DFT results

melt-quenched amorphous Bi2O3-La2O3-HfO2 (molar ratio 45:21.7:33.3) / r2SCAN+rVV10 (remark: a learned potential made the glass; this method failed its lab check; its conductivities tend to be low) / Allen-Feldman thermal conductivity at 100 K 0.305 W/m·K / Allen-Feldman thermal conductivity at 150 K 0.404 W/m·K / Allen-Feldman thermal conductivity at 200 K 0.476 W/m·K / Allen-Feldman thermal conductivity at 250 K 0.524 W/m·K / Allen-Feldman thermal conductivity at 400 K 0.596 W/m·K / Allen-Feldman thermal conductivity at 500 K 0.617 W/m·K
KSb2 (C2/m) / r2SCAN+rVV10 / constant-volume specific heat capacity at 298 K 0.259 J g⁻¹ K⁻¹
film of cubic CuI(110) on hexagonal MoTe2(0001) / r2SCAN+rVV10 with HSE06 band edges / valence band lineup (CuI measured from MoTe2) -0.469 eV / conduction band lineup (CuI measured from MoTe2) 0.878 eV
CdO (R3m), 300 K / r2SCAN meta-GGA / ω at 50% κph accumulation 59 cm⁻¹ / ω at 90% κph accumulation 132 cm⁻¹
MgNa2Si5O12 (P2/c), silicon vacancy, 2f position, fractional coordinates 0.5, 0.85, 0.25, optimal growth conditions for forming this defect / r2SCAN with HSE06 band edges / formation energy (charge +1, Fermi level at VBM) 6.72 eV / formation energy (charge 0, Fermi level at VBM) 8.01 eV / formation energy (charge -2, Fermi level at VBM) 12.67 eV / formation energy (charge -3, Fermi level at VBM) 14.57 eV / formation energy (charge -4, Fermi level at VBM) 19.35 eV
ZnBe2S3 (Fdd2), electrons / r2SCAN with spin–orbit coupling / S (900 K, doping 1e+18 cm⁻³) -610 uV/K / S (900 K, doping 1e+19 cm⁻³) -414 uV/K / S (900 K, doping 1e+20 cm⁻³) -231 uV/K / S (900 K, doping 1e+21 cm⁻³) -81 uV/K
CdPbCaO2Br2 (Cm) / HSE06 hybrid DFT / formation enthalpy -1.64 eV per atom
WFe2 (Fd-3m) / r2SCAN meta-GGA / wavelength of the dip in reflectivity 700 nm / dip reflectivity R_dip 55 %
CuLa2Se (Cmcm) / r2SCAN+rVV10 / formation enthalpy -1.15 eV per atom
VWRh6 (P-6m2) / r2SCAN meta-GGA / number of 3d electrons per vanadium atom in filled states 3.8 / barycentre of the filled part of the V 3d band referenced to the Fermi energy -2.28 eV / number of 5d electrons per tungsten atom in filled states 4.7 / barycentre of the filled part of the W 5d band referenced to the Fermi energy -3.54 eV / number of 4d electrons per rhodium atom in filled states 8.2 / barycentre of the filled part of the Rh 4d band referenced to the Fermi energy -3.35 eV
Sn2Au3Pd2 (C2/m) / r2SCAN meta-GGA / absorption cross section per unit volume of a small sphere in water from 400 to 700 nm 19 μm²/μm³ / absorption cross section per unit volume of a small sphere in water from 700 to 1350 nm 4.0 μm²/μm³
RuDySr2O6 (P21/c) / r2SCAN meta-GGA / C11 235 GPa / C12 132 GPa / C13 94.0 GPa / C22 237 GPa / C23 80.4 GPa / C33 285 GPa
InAl3As4 (P-43m), P = 1.5 GPa / DFT (PBEsol) / lowest optical phonon frequency at Γ (imaginary shown as negative) 62.48 cm⁻¹ / average high-frequency dielectric constant 10.38 / orientationally averaged refractive index in the long-wavelength limit 3.222 / birefringence Δn (ne − no) 0.000
Co2LaB2C (112) (I4/mmm) / r2SCAN+rVV10 / vacuum work function 3.29 eV
Pu3RbF10 (C2/m) / r2SCAN+U / Vzz(Rb) -0.135 ×10²¹ V/m² / (Vxx − Vyy)/Vzz at the Rb site 0.64 / magnitude of e²qQ/h at the Rb site 0.437 MHz / highest ν_NQR(Rb) 0.233 MHz
Co8NbMg3 (P3m1), neutral antisite niobium on the cobalt sublattice (site 4 of 4), 36 atoms per supercell, pure elements as reference / DFT (PBEsol) / formation energy E_f 0.89 eV
Ta2O5 (Cm) / r2SCAN meta-GGA / C46 6.8 GPa
Zn24Ca7GeO32 (P1), spin-unpolarized / B3LYP / calculated E_gap 0.21 eV
Rh4Ti2ZrAs4 (Pm) / r2SCAN meta-GGA / D(EF) 0.70 per eV per atom
Sr2BiSbO6 (C2/m), electrons / HSE06 with spin–orbit coupling / S (600 K, doping 1e+18 cm⁻³) -553 uV/K / S (600 K, doping 1e+19 cm⁻³) -359 uV/K / S (600 K, doping 1e+20 cm⁻³) -189 uV/K / S (600 K, doping 1e+21 cm⁻³) -87 uV/K
C4O6 (P21/c), P = 8 GPa / r2SCAN+D3(BJ) (remark: without LO-TO splitting) / ω_max(Γ) 1928 cm⁻¹
beta-cristobalite SiO2 (I-42d), biaxially strained by +3% in the (110) plane / DFT (PBEsol) / lowest optical phonon frequency at Γ (imaginary shown as negative) 104.1 cm⁻¹
BiGaIn4 (P4/mmm) / r2SCAN meta-GGA / atomic volume 26.2 Å^3/atom
AgCo4Hf (F-43m) / r2SCAN meta-GGA / Hf local moment -0.37 Bohr magnetons / Co local moment 1.77 Bohr magnetons / Ag local moment -0.05 Bohr magnetons